First-principles data

With r2SCAN meta-GGA, we obtain for RbYC2N4 (Pbcn, orthorhombic) a unit cell volume (Z = 4) of 542.1 Å³ and a volume per atom of 16.94 Å³.
Calculations on ordered InSe0.75S0.25 (P3m1, trigonal) with PBE+D3(BJ) yield a unit cell volume (8 atoms) of 226.0 Å³.
With rigid-ion Morse (force field), we obtain for SnZrSr2O6 (I4/m, tetragonal) a unit cell volume of 275.0 Å³, a number of atoms in the cell of 20 and a volume per atom of 13.75 Å³.
With rev-vdW-DF2, we obtain for B3N2P (P3m1) a unit cell volume of 46.88 Å³ and a number of atoms in the cell of 6.
With vdW-DF2, we obtain for GaAlS2 (P-6m2) a unit cell volume of 190.2 Å³ and a number of formula units Z of 2.
Calculations on SiN2 (Pa-3) with N12 yield a unit cell volume (12 atoms) of 84.93 Å³ and a volume per atom of 7.077 Å³.
Calculations on Ti2SrBaO6 (Pmm2, orthorhombic) with DFT (PBEsol) yield a unit cell volume (10 atoms) of 123.1 Å³.
Calculations on AlPt2Mg (P4/mmm, tetragonal) with HISS yield a unit cell volume of 59.27 Å³ and a number of formula units Z of 1.
With r2SCAN meta-GGA, we obtain for AlRh2Np2 (P4/mbm, tetragonal) a unit cell volume of 200.7 Å³, a number of atoms in the cell of 10 and a volume per atom of 20.07 Å³.
Calculations on CuLiS (Cmcm, orthorhombic) with PET-OMat-S+D3(BJ) (machine-learned potential) yield a unit cell volume (Z = 4) of 163.9 Å³.
Calculations on PdFeSr2O6 (R-3, rhombohedral) with r2SCAN meta-GGA yield a unit cell volume (hexagonal axes) of 352.5 Å³ and a number of atoms in the cell of 30.
With r²SCAN+rVV10, we obtain for CrScS3 (R-3, rhombohedral) a unit cell volume (hexagonal axes) of 564.0 Å³ and a number of atoms in the cell of 30.
With revTPSS, we obtain for VAg3O4 (C2/c, monoclinic) a unit cell volume (Z = 4) of 453.1 Å³ and a volume per atom of 14.16 Å³.
With PET-OMAD-S (machine-learned potential), we obtain for Ga2In2Au7 (C2/m, monoclinic) a unit cell volume of 424.3 Å³, a number of atoms in the cell of 22 and a volume per atom of 19.29 Å³.
Calculations on Pb2NbTiAs2 (P4mm, tetragonal) with HSEsol yield a unit cell volume (6 atoms) of 122.6 Å³.
With r²SCAN+rVV10, we obtain for AgGaSnS4 (I-4) a unit cell volume (Z = 2) of 326.8 Å³ and a volume per atom of 23.34 Å³.
With r2SCAN meta-GGA, we obtain for Y10Ge3Sb3 (P-62m, hexagonal) a unit cell volume (16 atoms) of 423.4 Å³.
With r2SCAN meta-GGA, we obtain for OsSc3C4 (Immm, orthorhombic) a unit cell volume (16 atoms) of 184.3 Å³.
Calculations on Ba3HfTi2O9 (Cmmm) with DFT (PBE) yield a unit cell volume of 410.8 Å³ and a number of atoms in the cell of 30.
Calculations on AgCaAs (P-6m2, hexagonal) with r2SCAN meta-GGA yield a unit cell volume of 69.13 Å³, a number of formula units Z of 1 and a volume per atom of 23.04 Å³.
Calculations on ZrSc2N3 (P-3m1, trigonal) with r2SCAN meta-GGA yield a unit cell volume of 69.54 Å³ and a number of atoms in the cell of 6.
Calculations on TaNaN2 (R-3m, rhombohedral) with DFT (PBEsol) yield a unit cell volume (hexagonal axes, 12 atoms) of 141.8 Å³.
With MACE-MPA-0 (machine-learned potential), we obtain for Ti3CN2 (P21/m) a unit cell volume of 116.5 Å³ and a number of atoms in the cell of 12.
With MACE-MPA-0 (machine-learned potential), we obtain for GeSe2 (P3121, trigonal) a unit cell volume of 247.0 Å³, a number of atoms in the cell of 9 and a volume per atom of 27.45 Å³.